First-principles data

[r2SCAN+rVV10] CaHPO3·H2O (P21/c): electron effective mass = 1.90 mₑ
[r2SCAN] Th2LiNa3S6 (C2/m): electron effective mass = 0.99 mₑ
[SCAN] SnCdPb3S5 (R3m) (remark: doubtful): electron effective mass = 0.19 mₑ
[r2SCAN+rVV10] CaLiRbBr4 (P21/m): electron effective mass = 0.41 mₑ
[r2SCAN+U] VAlCe2O6 (P21/c): electron effective mass = 6.40 mₑ
[r2SCAN+U] miguelromeroite (Mn5(HAsO4)2(AsO4)2·4H2O): electron effective mass = 0.44 mₑ
[r2SCAN] NpSr5N5 (C2): electron effective mass = 1.50 mₑ
[r2SCAN+rVV10] LiTlPb2Br6 (R3): electron effective mass = 1.10 mₑ
[MVS] Cu2GaBS4 (I-42m) (remark: doubtful): electron effective mass = 0.30 mₑ
[r2SCAN] PbHfO3 (Amm2), on the lattice of PbTiO3: electron effective mass = 0.30 mₑ
[r2SCAN] chalcopyrite copper gallium telluride, +1% uniaxial strain along [110], other dimensions held: electron effective mass = 0.07 mₑ
[r2SCAN+rVV10] CuRb2Br2Cl4 (I4/mmm): electron effective mass = 0.82 mₑ
[r2SCAN+rVV10] GaPSe4 (C2221): electron effective mass = 0.70 mₑ
[PBEsol] Ca2C3 (C2/m) (remark: doubtful): electron effective mass = 0.58 mₑ
[r2SCAN] ZrCrAgS4 (P2/m): electron effective mass = 0.61 mₑ
[HSE06] Bi3Sr4Li4Sb (I4mm), +0.75% uniaxial strain along [100] (remark: doubtful): electron effective mass = 0.51 mₑ